formula & space group & measured & method & remark & result \\
\hline
CeCl3F & C2/m & - & r2SCAN+rVV10 & - & energy above the convex hull 35 meV atom⁻¹; cohesive energy per atom 4.53 eV atom⁻¹; density 3.84 g/cc \\
LaVO3 & Imma & - & r2SCAN+U & - & energy above the convex hull 0.0 meV atom⁻¹; density 6.53 g/cc \\
C12H20Cl2PdS2 & P-1 & - & r2SCAN+rVV10 & - & energy above the convex hull 63 meV atom⁻¹; cohesive energy per atom 4.31 eV atom⁻¹; density 1.93 g/cc \\
GaMoO$_8$Sr$_4$ & Cmmm & - & r2SCAN+U & - & energy above the convex hull 0.0 meV atom⁻¹; density 5.56 g/cc \\
Cs$_2$F$_8$Hg$_3$ & C2/m & - & DFT-r2SCAN & - & energy above the convex hull 51 meV atom⁻¹; cohesive energy per atom 2.77 eV atom⁻¹; density 5.89 g/cc; energy of formation including the spin-orbit interaction -2.002 eV atom⁻¹ \\
Na4AgPd3O8 & C2/m & - & DFT-r2SCAN & - & energy above the convex hull 39 meV atom⁻¹; cohesive energy per atom 3.65 eV atom⁻¹; density 5.63 g/cc \\
InMg$_2$NaSe$_4$ & I$\bar{4}$2m & - & r2SCAN+rVV10 & - & energy above the convex hull 50 meV atom⁻¹; cohesive energy per atom 3.47 eV atom⁻¹; density 3.74 g/cc \\
As$_2$Cs$_2$MoO$_9$ & P$\bar{1}$ & - & DFT-r2SCAN & - & energy above the convex hull 0.0 meV atom⁻¹; cohesive energy per atom 4.56 eV atom⁻¹; density 4.27 g/cc \\
CuF$_6$Pd & P$\bar{1}$ & - & DFT-r2SCAN & - & energy above the convex hull 0.0 meV atom⁻¹; cohesive energy per atom 3.27 eV atom⁻¹; density 4.95 g/cc \\
sodium gallate (NaGaO$_2$) & Pbca & NaGaO2 (β-NaFeO2 type, Pna21): density 3.91 g/cm³ & DFT-r2SCAN & - & energy above the convex hull 8 meV atom⁻¹; cohesive energy per atom 4.45 eV atom⁻¹; density 4.00 g/cc \\
C17H17NO3 & P21/m & - & r2SCAN+rVV10 & - & energy above the convex hull 240 meV atom⁻¹; cohesive energy per atom 4.97 eV atom⁻¹; density 1.43 g/cc \\
HgO$_{12}$Pu$_3$Tl$_4$ & Im$\bar{3}$m & - & DFT-r2SCAN & - & energy above the convex hull 120 meV atom⁻¹; cohesive energy per atom 4.51 eV atom⁻¹; density 10.14 g/cc; energy of formation including the spin-orbit interaction -1.911 eV atom⁻¹ \\
F$_5$PuZn & C2/c & - & r2SCAN+U & - & energy above the convex hull 98 meV atom⁻¹; density 6.08 g/cc \\
Fr$_3$Ni$_2$O$_4$ & P2$_1$/m & - & r2SCAN+U & - & energy above the convex hull 13 meV atom⁻¹; density 7.50 g/cc; energy of formation including the spin-orbit interaction -1.198 eV atom⁻¹ \\
Er2(SO4)3 & Pbcn & density 3.678 g/cm³ (orthorhombic) & DFT-r2SCAN & 4f levels left out & energy above the convex hull 0.0 meV atom⁻¹; density 3.84 g/cc \\
CaO$_6$SnTi$_2$ & Amm2 & - & DFT-r2SCAN & - & energy above the convex hull 39 meV atom⁻¹; cohesive energy per atom 6.14 eV atom⁻¹; density 4.54 g/cc; energy of formation including the spin-orbit interaction -2.966 eV atom⁻¹ \\